We ran r2SCAN+rVV10 on spiroffite-type Co2Te3O8 and found that its volume of the conventional unit cell (52 atoms) is 735.8 Å³. When AgCu2Al3 (Fmm2, No. 42) is calculated with vdW-DF-C09, the cell volume V is 355.9 Å³ and the number of formula units Z is 4.